Calculated properties

Cs2Pd3S4 [Fmmm] | r2SCAN+rVV10 | phonon cutoff frequency 359 cm⁻¹ | average phonon frequency 176 cm⁻¹ | Debye temperature θD from the average phonon frequency 339 K | largest phonon band gap 47 cm⁻¹ | zero-point energy correction 32.8 meV/atom | cv at 298 K 0.291 J g⁻¹ K⁻¹
pyrochlore bismuth pyrostannate [Fd-3m], uniaxial strain ∥ [110]: +2% | r²SCAN | E_onset (α = 10 μm⁻¹) 3.950 eV | R at 589 nm 17.35 % | n at 589 nm 2.428 | absorption index k at 589 nm 0.000 | n at 193 nm 2.058 | absorption index k at 193 nm 1.954
ordered MgSn0.5Si0.5P2 [I-4], (0 0 1) surface plane, terminated by a half-occupied layer of P, with MgSi beneath, from the bulk band edges | HSE | surface ionization energy 6.25 eV
wurtzite cadmium(II) sulfide [P6_3mc], (11-20) surface plane | r²SCAN (remark: on (11−20), next to Cd and S) | energy barrier for H2 dissociation from the molecularly adsorbed state (r²SCAN) 1.18 eV | dissociative adsorption barrier of gas-phase H2 (r2SCAN) 1.113 eV | dissociative chemisorption energy of H2 with fragments on neighbouring sites at the r²SCAN level 0.85 eV | r2SCAN transition-state energy for H2 dissociation 1.11 eV
Pd6PtSi [R-3] | r²SCAN | ħω_p 3.69 eV | Fermi velocity vF (rms) 4.03 ×10⁵ m/s | ρλ 16.4 ×10⁻¹⁶ Ω m² | minimum plasma frequency 3.54 eV | highest plasma frequency ωp in any direction 3.96 eV | ρ × λ (best axis) 15.4 ×10⁻¹⁶ Ω m²
Ge3O9RbTa [P-6c2] | r²SCAN | first-neighbor distance r(Ge–O) 1.73 Å | first-neighbor distance r(Ta–O) 1.97 Å | first-neighbor distance r(Rb–O) 3.00 Å
ScSe on 6H-SiC(0001) | r²SCAN | interfacial energy per unit area (γ_int) 1.24 J m⁻²
MgO4PdZn [Imma] | GW (G0W0 from r2SCAN) | computed direct gap Eg^dir 2.49 eV | Z_VBM 0.73 | quasiparticle renormalization factor Z at the CBM 0.76 | computed band gap with SOC 2.50 eV | computed minimum direct band gap with spin-orbit coupling 2.50 eV